Simulation summary

r2SCAN run on CuPt2Sc (#123) finished: Vzz at the Sc nucleus = -1.71 ×10²¹ V/m², asymmetry parameter η of the Sc EFG tensor = 0.00, modulus of the scandium nuclear quadrupole coupling e²Qq/h = 9.08 MHz, highest nuclear quadrupole resonance frequency of scandium = 1.95 MHz, Vzz at the Cu nucleus = -2.65 ×10²¹ V/m², asymmetry parameter η of the Cu EFG tensor = 0.00